Crystal	Space group	Method	Spectral width of the hyperbolic regime [eV]	⟨ε$_{2}$^inter⟩ (800–2500 nm)
Ca$_{2}$LaCu$_{4}$Si$_{4}$	Immm	r²SCAN	0.00	24
La$_{3}$Cu$_{2}$Ag	P$\bar{3}$m1	r²SCAN	0.00	22
Y$_{2}$PdIn$_{8}$	P4/mmm	r²SCAN	0.00	44
CaRhGe	P2$_{1}$/c	r²SCAN	0.00	31
CaZrNi2	P4/mmm	r²SCAN	0.00	34
Ba6SeS3Br2	C2/m	r2SCAN+rVV10	0.00	0.54
Ni$_{6}$SnSb	P4/mmm	r²SCAN	0.00	48
In$_{4}$Sn$_{3}$	R$\bar{3}$m	r²SCAN	0.00	73